Computed values

largely disordered Sc3Tl on amorphous Al2O3 with 7 O/nm² between them | r²SCAN (remark: a learned potential made the glass) | vacuum work function of the electrode cleaved from the insulator 3.258 eV
crystalline HfTiC2 gate on amorphous ZrO2 | r²SCAN (remark: a learned potential made the glass) | vacuum work function of the electrode cleaved from the insulator 4.064 eV | work of separation with slabs frozen at the interface geometry 2.332 J/m2
MoW gate on amorphous HfO2 | r²SCAN (remark: a learned potential made the glass) | vacuum work function of the electrode cleaved from the insulator 4.12 eV | work of separation with slabs frozen at the interface geometry 2.67 J/m2
largely disordered Sc3Ti gate on amorphous ZrO2, interfacial oxygen 4.5 nm⁻² | r²SCAN (remark: a learned potential made the glass) | vacuum work function of the electrode cleaved from the insulator 3.211 eV
BaMn gate on amorphous Al2O3 | r²SCAN (remark: a learned potential made the glass) | vacuum work function of the electrode cleaved from the insulator 2.29 eV | work of separation with slabs frozen at the interface geometry 2.00 J/m2
crystalline TaTiC2 gate on amorphous Al2O3, interfacial oxygen 2 nm⁻² | r²SCAN (remark: a learned potential made the glass) | vacuum work function of the electrode cleaved from the insulator 5.859 eV | work of separation with slabs frozen at the interface geometry 3.045 J/m2
Zr3Ba on amorphous Al2O3 | r²SCAN (remark: a learned potential made the glass) | vacuum work function of the electrode cleaved from the insulator 2.37 eV | work of separation with slabs frozen at the interface geometry 2.34 J/m2
largely disordered BaTa gate on amorphous HfSiO4 | r²SCAN (remark: a learned potential made the glass) | vacuum work function of the electrode cleaved from the insulator 2.366 eV | work of separation with slabs frozen at the interface geometry 2.736 J/m2
crystalline Zr3AlN4 gate on amorphous HfSiO4, interfacial oxygen 4.5 nm⁻² | r²SCAN (remark: a learned potential made the glass) | vacuum work function of the electrode cleaved from the insulator 4.633 eV
Sb3Sc gate on amorphous HfO2 | r²SCAN (remark: a learned potential made the glass) | vacuum work function of the electrode cleaved from the insulator 3.35 eV | work of separation with slabs frozen at the interface geometry 1.76 J/m2
crystalline Nb3TaC4 gate on amorphous HfO2 | r²SCAN (remark: a learned potential made the glass) | vacuum work function of the electrode cleaved from the insulator 3.649 eV | work of separation with slabs frozen at the interface geometry 1.681 J/m2
Sb3Zr gate on amorphous HfO2 | r²SCAN (remark: a learned potential made the glass) | vacuum work function of the electrode cleaved from the insulator 4.16 eV | work of separation with slabs frozen at the interface geometry 0.876 J/m2
AlTl gate on amorphous Al2O3 | r²SCAN (remark: a learned potential made the glass) | vacuum work function of the electrode cleaved from the insulator 3.96 eV | work of separation with slabs frozen at the interface geometry 0.837 J/m2
crystalline HfScN2 on amorphous HfSiO4 with 4.5 O/nm² between them | r²SCAN (remark: a learned potential made the glass) | vacuum work function of the electrode cleaved from the insulator 4.595 eV
Al3Mn gate on amorphous HfO2 | r²SCAN (remark: a learned potential made the glass) | vacuum work function of the electrode cleaved from the insulator 4.163 eV | work of separation with slabs frozen at the interface geometry 1.808 J/m2
crystalline Hf3Cd gate on amorphous Al2O3, interfacial oxygen 4.5 nm⁻² | r²SCAN (remark: a learned potential made the glass) | vacuum work function of the electrode cleaved from the insulator 3.906 eV | work of separation with slabs frozen at the interface geometry 2.843 J/m2